Simulation summary

- Sc₄Co₃Ga in P4/mmm: DFT (r2SCAN) E above hull 2 meV/atom, crystal binding energy relative to isolated atoms 4.56 eV/atom, density of states at the Fermi level 0.34 per eV per atom, unrenormalized Sommerfeld coefficient γ_0 6.48 mJ/(mol K²), ρ 5.39 g/cm3
- ScHf₄N₄ in I4/m: DFT (r2SCAN) E above hull 77 meV/atom, crystal binding energy relative to isolated atoms 7.16 eV/atom, density of states at the Fermi level 0.32 per eV per atom, unrenormalized Sommerfeld coefficient γ_0 6.75 mJ/(mol K²), ρ 11.66 g/cm3, formation energy with SOC -1.752 eV/atom
- Zr₂FeCoIr₂Al₂ in P4̄m2: DFT (r2SCAN) E above hull 93 meV/atom, crystal binding energy relative to isolated atoms 6.01 eV/atom, density of states at the Fermi level 0.14 per eV per atom, unrenormalized Sommerfeld coefficient γ_0 2.72 mJ/(mol K²), ρ 10.22 g/cm3, formation energy with SOC -0.723 eV/atom
- HfAgAu₂ in Fm3̄m: DFT (r2SCAN) E above hull 77 meV/atom, crystal binding energy relative to isolated atoms 4.39 eV/atom, density of states at the Fermi level 0.52 per eV per atom, unrenormalized Sommerfeld coefficient γ_0 4.92 mJ/(mol K²), ρ 15.61 g/cm3, formation energy with SOC -0.390 eV/atom
- LaZn₂Ge₂ in P4/nmm: DFT (r2SCAN) E above hull 28 meV/atom, crystal binding energy relative to isolated atoms 3.44 eV/atom, density of states at the Fermi level 0.25 per eV per atom, unrenormalized Sommerfeld coefficient γ_0 2.90 mJ/(mol K²), ρ 6.93 g/cm3
- MgPd₂ in I4/mmm: DFT (r2SCAN) E above hull 60 meV/atom, crystal binding energy relative to isolated atoms 3.83 eV/atom, density of states at the Fermi level 0.30 per eV per atom, unrenormalized Sommerfeld coefficient γ_0 2.16 mJ/(mol K²), ρ 8.58 g/cm3
- Hf₃PTe₃ in I4₁32: DFT (r2SCAN) E above hull 0.0 meV/atom, crystal binding energy relative to isolated atoms 5.27 eV/atom, density of states at the Fermi level 0.20 per eV per atom, unrenormalized Sommerfeld coefficient γ_0 3.22 mJ/(mol K²), ρ 9.16 g/cm3, formation energy with SOC -1.082 eV/atom
- Ba₂CeAcSe₄ in P2/m: r2SCAN+rVV10 E above hull 20 meV/atom, crystal binding energy relative to isolated atoms 5.19 eV/atom, density of states at the Fermi level 0.59 per eV per atom, unrenormalized Sommerfeld coefficient γ_0 11.04 mJ/(mol K²), ρ 6.18 g/cm3, formation energy with SOC -2.256 eV/atom